r²SCAN gives LaFe4Si4 (I4/m) a convex hull distance ΔE_hull of 63 meV per atom, a cohesive energy of 4.93 eV per atom, a DOS(E_F) of 0.66 per eV per atom, a bare electronic specific heat coefficient γ of 14.13 mJ/(mol K²) and a theoretical density of 5.84 g cm⁻³.